Calculated properties

With r2SCAN, we obtain for the GaN(10$\bar{1}$0)–Hf$_{3}$Rh$_{5}$ interface an areal energy density of the interface of 0.49 J/m^2.

With r2SCAN, we obtain for rhombohedral GdSi$_{62}$P (R3m) a cell volume per atom of 20.4 Å3/atom.

With vdW-DF2, we obtain for tetragonal Nb$_{8}$AlGaGe$_{2}$ (P422) a cell volume per atom of 18.2 Å3/atom.

Calculations on cubic Ca$_{2}$Ta$_{2}$O$_{7}$ (Fd$\bar{3}$m) with r2SCAN yield a modulus of rigidity of 108 GPa and an elastic modulus (E) of 266 GPa.